Q: What does r²SCAN give for Ba2Ni (No. 136)?
A: The energy above hull is 100 meV/atom, the cohesive energy is 2.82 eV/atom, the states at Fermi level is 0.39 per eV per atom, the unenhanced Sommerfeld coefficient is 2.76 mJ/(mol K²) and the density is 4.45 g/cm³.

Task: estimate the r²SCAN result for Hf2Ti3Rh (No. 166).
Answer: energy above hull 0.0 meV/atom, cohesive energy 5.72 eV/atom, states at Fermi level 1.31 per eV per atom, unenhanced Sommerfeld coefficient 18.48 mJ/(mol K²), density 9.30 g/cm³ and formation energy with spin-orbit coupling -0.356 eV/atom

Q: What does r²SCAN give for Y2Co3NiP4 (No. 115)?
A: The energy above hull is 22 meV/atom, the cohesive energy is 5.09 eV/atom, the states at Fermi level is 0.32 per eV per atom, the unenhanced Sommerfeld coefficient is 7.6 mJ/(mol K²) and the density is 6.44 g/cm³.

Q: What does r²SCAN give for Li4MnTi3S8 (No. 166)?
A: The energy above hull is 9 meV/atom, the cohesive energy is 4.48 eV/atom, the states at Fermi level is 0.21 per eV per atom, the unenhanced Sommerfeld coefficient is 8.0 mJ/(mol K²) and the density is 3.05 g/cm³.

Task: estimate the r2SCAN+U result for Na2FeOsO6 (No. 12).
Answer: energy above hull 13 meV/atom, states at Fermi level 0.22 per eV per atom, unenhanced Sommerfeld coefficient 5.2 mJ/(mol K²), density 5.88 g/cm³ and formation energy with spin-orbit coupling -1.584 eV/atom

Q: What does r2SCAN+rVV10 give for AgHg2GaSe4 (I-42m)?
A: The energy above hull is 14 meV/atom, the cohesive energy is 2.68 eV/atom, the states at Fermi level is 0.002 per eV per atom, the unenhanced Sommerfeld coefficient is 0.032 mJ/(mol K²), the density is 6.96 g/cm³ and the formation energy with spin-orbit coupling is -0.375 eV/atom.

Task: estimate the r²SCAN result for Fe2PdPt9 (No. 123).
Answer: energy above hull 0.0 meV/atom, cohesive energy 5.61 eV/atom, states at Fermi level 0.73 per eV per atom, unenhanced Sommerfeld coefficient 20.8 mJ/(mol K²), density 18.42 g/cm³ and formation energy with spin-orbit coupling -0.212 eV/atom

Task: estimate the r2SCAN+rVV10 result for Sr2SnGeSe5 (Cmc21).
Answer: energy above hull 25 meV/atom, cohesive energy 4.03 eV/atom, states at Fermi level 0.17 per eV per atom, unenhanced Sommerfeld coefficient 3.51 mJ/(mol K²), density 5.15 g/cm³ and formation energy with spin-orbit coupling -1.255 eV/atom

Task: estimate the r²SCAN result for Nb3Fe8Ir (No. 160).
Answer: energy above hull 83 meV/atom, cohesive energy 5.39 eV/atom, states at Fermi level 0.92 per eV per atom, unenhanced Sommerfeld coefficient 26.0 mJ/(mol K²), density 9.55 g/cm³ and formation energy with spin-orbit coupling -0.081 eV/atom

Q: What does r²SCAN give for Sc2RhIr (No. 123)?
A: The energy above hull is 11 meV/atom, the cohesive energy is 6.26 eV/atom, the states at Fermi level is 0.25 per eV per atom, the unenhanced Sommerfeld coefficient is 2.36 mJ/(mol K²), the density is 9.66 g/cm³ and the formation energy with spin-orbit coupling is -1.091 eV/atom.

Task: estimate the r²SCAN result for Hf4C2BiS (No. 187).
Answer: energy above hull 17 meV/atom, cohesive energy 6.81 eV/atom, states at Fermi level 0.28 per eV per atom, unenhanced Sommerfeld coefficient 5.36 mJ/(mol K²), density 12.33 g/cm³ and formation energy with spin-orbit coupling -1.063 eV/atom

Q: What does r²SCAN give for La5ZnSn3 (No. 193)?
A: The energy above hull is 38 meV/atom, the cohesive energy is 4.19 eV/atom, the states at Fermi level is 0.73 per eV per atom, the unenhanced Sommerfeld coefficient is 15.57 mJ/(mol K²), the density is 6.52 g/cm³ and the formation energy with spin-orbit coupling is -0.764 eV/atom.

Task: estimate the r²SCAN result for HfNi4P2 (No. 136).
Answer: energy above hull 0.0 meV/atom, cohesive energy 5.34 eV/atom, states at Fermi level 0.77 per eV per atom, unenhanced Sommerfeld coefficient 12.74 mJ/(mol K²), density 9.46 g/cm³ and formation energy with spin-orbit coupling -0.799 eV/atom

Task: estimate the r²SCAN result for Ag6Au2Zn (No. 12).
Answer: energy above hull 45 meV/atom, cohesive energy 2.88 eV/atom, states at Fermi level 0.25 per eV per atom, unenhanced Sommerfeld coefficient 5.40 mJ/(mol K²), density 11.92 g/cm³ and formation energy with spin-orbit coupling -0.040 eV/atom

Task: estimate the r²SCAN result for Au4GaAl (P4/mmm).
Answer: energy above hull 59 meV/atom, cohesive energy 3.54 eV/atom, states at Fermi level 0.26 per eV per atom, unenhanced Sommerfeld coefficient 3.66 mJ/(mol K²), density 14.6 g/cm³ and formation energy with spin-orbit coupling -0.197 eV/atom

Q: What does r²SCAN give for HfZr2In3 (No. 65)?
A: The energy above hull is 0.0 meV/atom, the cohesive energy is 4.53 eV/atom, the states at Fermi level is 0.57 per eV per atom, the unenhanced Sommerfeld coefficient is 8.10 mJ/(mol K²), the density is 8.98 g/cm³ and the formation energy with spin-orbit coupling is -0.382 eV/atom.

Task: estimate the r²SCAN result for TbCoGe (No. 62).
Answer: energy above hull 25 meV/atom, states at Fermi level 0.81 per eV per atom, unenhanced Sommerfeld coefficient 5.73 mJ/(mol K²), density 9.03 g/cm³ and net moment without 4f moments 0.00 μB per formula unit

Task: estimate the r²SCAN result for AgAu3 (No. 65).
Answer: energy above hull 13 meV/atom, cohesive energy 3.33 eV/atom, states at Fermi level 0.27 per eV per atom, unenhanced Sommerfeld coefficient 2.52 mJ/(mol K²), density 16.63 g/cm³ and formation energy with spin-orbit coupling -0.045 eV/atom

Q: What does r²SCAN give for Zr6MnFe5 (No. 71)?
A: The energy above hull is 116 meV/atom, the cohesive energy is 5.09 eV/atom, the states at Fermi level is 0.78 per eV per atom, the unenhanced Sommerfeld coefficient is 22.1 mJ/(mol K²) and the density is 7.15 g/cm³.

Q: What does r²SCAN give for Sc3PdAuIn3 (No. 174)?
A: The energy above hull is 9 meV/atom, the cohesive energy is 4.09 eV/atom, the states at Fermi level is 0.56 per eV per atom, the unenhanced Sommerfeld coefficient is 10.64 mJ/(mol K²), the density is 7.86 g/cm³ and the formation energy with spin-orbit coupling is -0.751 eV/atom.

Task: estimate the r²SCAN result for Hf5NbRh4 (No. 123).
Answer: energy above hull 43 meV/atom, cohesive energy 6.72 eV/atom, states at Fermi level 0.72 per eV per atom, unenhanced Sommerfeld coefficient 17.1 mJ/(mol K²), density 13.11 g/cm³ and formation energy with spin-orbit coupling -0.728 eV/atom

Task: estimate the r²SCAN result for La4GaSi3 (No. 25).
Answer: energy above hull 3 meV/atom, cohesive energy 4.86 eV/atom, states at Fermi level 0.50 per eV per atom, unenhanced Sommerfeld coefficient 9.52 mJ/(mol K²) and density 5.55 g/cm³

Task: estimate the r²SCAN result for CaPd2Pt3 (P6/mmm).
Answer: energy above hull 11 meV/atom, cohesive energy 5.10 eV/atom, states at Fermi level 0.58 per eV per atom, unenhanced Sommerfeld coefficient 8.16 mJ/(mol K²), density 12.89 g/cm³ and formation energy with spin-orbit coupling -0.535 eV/atom

Q: What does r²SCAN give for LuPb3 (No. 221)?
A: The energy above hull is 42 meV/atom, the cohesive energy is 3.42 eV/atom, the states at Fermi level is 0.62 per eV per atom, the unenhanced Sommerfeld coefficient is 5.88 mJ/(mol K²), the density is 11.77 g/cm³ and the formation energy with spin-orbit coupling is -0.247 eV/atom.